Simulation summary

Q: What does r2SCAN+U+rVV10 give for NaTl3Mn2Cl9 (No. 164)?
A: The nearest neighbours (Mn–Cl) is 2.39 Å, the nearest neighbours (Na–Cl) is 2.62 Å and the nearest neighbours (Tl–Cl) is 3.46 Å.

Task: estimate the DFT (r2SCAN) result for La2Rh3Pt (No. 166).
Answer: mean Bader charge (La) 1.40 e, mean Bader charge (Rh) -0.62 e and mean Bader charge (Pt) -0.96 e

Q: What does r2SCAN+rVV10 give for Na4Ge2Te5 (No. 2)?
A: The electron mass (at 15° from the normal to the ac plane) is 0.47 m_e, the electron mass (at 2° from a) is 0.85 m_e and the electron mass (normal to the ab plane) is 8.0 m_e.

Q: What does DFT (r2SCAN) give for Mg6PtAg5 (No. 65)?
A: The volume is 17.6 Å³ per atom.

Q: What does DFT (r2SCAN) give for La2Pt2SbP (No. 156)?
A: The nearest neighbours (Pt–P) is 2.55 Å, the nearest neighbours (Pt–Sb) is 2.56 Å, the nearest neighbours (La–P) is 3.19 Å and the nearest neighbours (La–Pt) is 3.19 Å.

Task: estimate the DFT (r2SCAN) result for ScSe2 (No. 12).
Answer: hole mass (along b) 0.23 m_e, hole mass (at 24° from the normal to the ab plane) 0.44 m_e and hole mass (at 24° from a) 2.8 m_e

Task: estimate the r2SCAN+rVV10 result for SrCaPo2 (No. 166).
Answer: mean Bader basin volume (Sr) 21.0 Å³, mean Bader basin volume (Ca) 15.6 Å³ and mean Bader basin volume (Po) 55.4 Å³

Q: What does r2SCAN with HSE06 band edges give for the Nb_Ti defect in Ba2HfTiO6 (No. 99) (remark: further charges may be stable)?
A: The transition level above valence band (+1/0) is 3.54 eV.

Q: What does DFT (r2SCAN) give for Ba2Ag2ZnO2Te2 (No. 139)?
A: The hole mass (harmonic mean over directions) is 0.273 m_e.

Task: estimate the optPBE-vdW result for Ga6NP4As (No. 156) (at 7.5 GPa).
Answer: volume 18.4 Å³ per atom

Q: What does DFT (r2SCAN) give for Mg6GaSn (No. 123)?
A: The theoretical band gap with spin-orbit coupling is 0.00 eV.

Task: estimate the r2SCAN+DMFT at 600 K with a fixed double counting result for CaPd4Si2 (P42/mnm).
Answer: magnetic ions' share of the states at the poorer edge of the gap by DMFT, taken as 0 if there is no gap or a wide band sets it 0.00 %

Task: estimate the DFT (r2SCAN) result for Pb2TiO(SeO3)2ClF (P21) (remark: signs depend on the cell's orientation).
Answer: ions' part of the Pockels coefficient (r22) -15.6 pm/V, ions' part of the Pockels coefficient (r32) -5.47 pm/V, ions' part of the Pockels coefficient (r12) -2.72 pm/V, ions' part of the Pockels coefficient (r52) 1.34 pm/V, ions' part of the Pockels coefficient (r43) -0.93 pm/V and ions' part of the Pockels coefficient (r41) 0.79 pm/V

Q: What does r2SCAN with spin–orbit coupling give for CuInMo2O8 (No. 15) (remark: The undoped crystal's own electrons and holes change the coefficient by 10 μV/K or more up to 10¹⁹ per cm³ at 600 K and up to 10²⁰ at 900 K, and the second set's often at heavier doping and lower temperature too. Those values, of which some even have their sign reversed, hang on the gap, and on giving electrons and holes the same relaxation time. r2SCAN usually makes a gap too narrow. HSE06 gives these bands a gap of 1.18 eV)?
A: The undoped Seebeck coefficient (best conducting, 300 K) is 35 μV/K, the undoped Seebeck coefficient (best conducting, 600 K) is -89 μV/K, the undoped Seebeck coefficient (best conducting, 900 K) is -100 μV/K, the undoped Seebeck coefficient (second, 300 K) is -735 μV/K, the undoped Seebeck coefficient (second, 600 K) is -442 μV/K and the undoped Seebeck coefficient (second, 900 K) is -323 μV/K.

Q: What does DFT (r2SCAN) give for HfTiNi2Cu2Ga2 (No. 115)?
A: The permittivity at 633 nm (ε1) is 5.2 and the permittivity at 633 nm (ε2) is 14.

Task: estimate the hybrid DFT (HSE06) result for AuNbSe2 (No. 194).
Answer: theoretical band gap 0.00 eV